With r²SCAN, we obtain for Ga₃SnZn₃ (#194) a small-sphere absorption in water over the 400–700 nm range of 4.2 μm²/μm³ and a small-sphere absorption in water over the 700–1350 nm range of 1.3 μm²/μm³.